* LiCuIn2Te4 (space group I-4): DFT-HSE06 volume per atom 32 Å³ per atom
* In2SeS2 (space group I41md): derived from AMSET without the carriers' screening of phonons (r2SCAN's bands fitted to HSE06's, with spin-orbit coupling), and from the phonons' Boltzmann equation (r2SCAN+rVV10) peak p-type ZT at 900 K with the lattice thermal conductivity scaled from 300 K 0.24
* SrTi4(AsO4)6 (space group R-3, No. 148): DFT-r2SCAN (remark: without LO-TO splitting) highest-frequency Γ mode without LO–TO splitting 1002 1/cm
* Rb3Pm2SmO6 (space group C2/m, No. 12): DFT-r2SCAN (remark: 4f levels left out) convex hull distance ΔE_hull 0.0 meV atom⁻¹, ρ 5.96 g/cm3
* AgInS2 (space group Pna21, No. 33), (1 0 0)-oriented surface: DFT-r2SCAN surface energy 0.4 J m⁻²
* cubic Na3Bi: HSE06 + SOC σ/τ (undoped, 300 K) 0.69 ×10¹⁸ per Ω m s, σ/τ (undoped, 600 K) 1.9 ×10¹⁸ per Ω m s, σ/τ (undoped, 900 K) 3.6 ×10¹⁸ per Ω m s
* TlPSeS2 (space group Immm, No. 71): r2SCAN+rVV10 electron mass parallel to the a-axis 0.60 m_e, effective electron mass in the c direction 0.74 m_e, electron effective mass along the b axis 1.1 m_e
* BaInCrF6 (space group P3m1, No. 156): r2SCAN+U Cr–F nearest-neighbor distance 1.91 Å, In–F nearest-neighbor distance 2.73 Å, Ba–F nearest-neighbor distance 2.76 Å
* NbTi2AlB (space group P4/mmm, No. 123), in the unit cell of HfTi2AlB: HSEsol lowest optical phonon frequency at Γ (imaginary shown as negative) 154.6 1/cm
* Cu2Al5 (space group I4/mmm): DFT-r2SCAN D(E) averaged from about 0.2 eV below to about 0.2 eV above E_F 0.344 states/eV per atom
* bixbyite In2O3, C–Ge complex (C_O–Ge_In): DFT-HSE06 (remark: the host may rearrange around C_O–Ge_In(+7); C_O–Ge_In(+7) may not be converged; C_O(+6) may not be converged) pair binding energy (positive if bound) for Fermi level at the host's own trapped hole's level -1.33 eV
* C11H21N2O5P (space group P21, No. 4): r2SCAN+rVV10 shifted to the HSE06 gap n(589 nm) at 9° from c 1.58, real part of the refractive index for E ∥ b at 589 nm 1.63, refractive index (589 nm, nearly ⊥ bc plane) 1.67